First-principles data

r²SCAN run on LiGaSi2Se6 (Cc, monoclinic), (11-1) surface (remark: perhaps lowered by a distortion) finished: surface energy = 0.29 J/m2